CsNi<sub>2</sub>CoO<sub>6</sub> (space group Cmcm) (temperature: 300) was studied in Boltzmann equation in r²SCAN+U, where its r2SCAN+U BTE lattice thermal conductivity κ<sub>lat</sub> at 300 K, averaged over x, y and z equals 50.21 W/(m·K), its smallest eigenvalue of the κ<sub>lat</sub> tensor (r2SCAN+U, T = 300 K) equals 1.14 W/(m·K), its r2SCAN+U anisotropy ratio (max/min) of the lattice thermal conductivity at 300 K equals 71.6, its r2SCAN+U average phonon linewidth-to-frequency ratio at 300 K equals 0.7 % and its coherence fraction κ<sub>C</sub>/κ<sub>L</sub> at 300 K (r2SCAN+U, BTE) equals 1.14 %.